DFT results

With r2SCAN+rVV10, we obtain for Ba3PdAs in P21/c, #14 a magnetic moment of 0.15 μB per atom.
Calculations on CsBr2Cl6 in C2/c, #15 with r2SCAN+rVV10 yield a heat of formation of -0.62 eV atom⁻¹.
Calculations on RbLuZnO3 in Cmcm, #63 with DFT-r2SCAN yield an E above hull of 63 meV atom⁻¹, an E_coh per atom of 4.96 eV atom⁻¹ and a crystal density of 6.28 g cm⁻³.
Calculations on Sr2Rh5Cu12 in R-3m with DFT-r2SCAN yield a calculated E_g of 0.00 eV.
With r2SCAN+U, we obtain for NiGeTeO6 in P-31c (at 600 K) a lattice thermal conductivity (k_L) of 6.6 W/mK, a κ_lat without phonon-isotope scattering of 6.6 W/mK, a lattice thermal conductivity κ_L for 100 nm grains of 4.9 W/mK, a lattice thermal diffusivity (D_lat) of 1.9 mm²/s, a C_V per unit volume of 3.54 MJ/(m³ K) and a heat-capacity-weighted anharmonic linewidth-to-frequency ratio in percent of 2.4.
Calculations on conduction electrons in Sc2GeO5 in C2/c, #15 with r2SCAN + SOC yield a maximum PF/τ at 600 K of 10 ×10¹⁰ W/(m K² s) and a maximum PF/τ at 900 K of 12 ×10¹⁰ W/(m K² s).
With r2SCAN+D3(BJ)-ATM, we obtain for ordered Ca0.25Sr0.75S in P4/mmm, #123 ((100) in-plane biaxial strain of +3%) a minimum optical phonon frequency ω_min at the Γ point (imaginary modes negative) of 62.51 cm-1, a ⟨ε_∞⟩ of 4.306 and an orientationally averaged refractive index in the long-wavelength limit of 2.075.
With r2SCAN+rVV10 with HSE06 band edges, we obtain for a Sb(0001) coating on SnO2(100) an electron Schottky barrier of -0.494 eV.
With r2SCAN+rVV10, we obtain for a substitutionally disordered alloy of PtxMo1−xS2 (x = 0.857) in P-3m1, #164 a heat of formation of -0.45 eV atom⁻¹.
Calculations on BaCa2RhO5 in Immm, #71 with DFT-r2SCAN yield an electron band mass of 3.30 mₑ.
Calculations on Fe4Ir in I4/m, #87 with DFT-r2SCAN yield a heat of formation of -0.14 eV atom⁻¹.
With DFT-r2SCAN, we obtain for Fe2RuIr in Fm-3m, #225 a heat of formation of -0.09 eV atom⁻¹.